{"formula": "PtAg3", "sg": "Pm-3m", "xc": "r²SCAN", "cell volume (Z = 1) [Å³]": 66.52}
{"formula": "MgCaZn3Te5", "sg": "Imm2", "xc": "GGA-PBEsol", "cell volume [Å³]": 631.2, "number of formula units Z": 2, "volume per atom [Å³]": 31.56}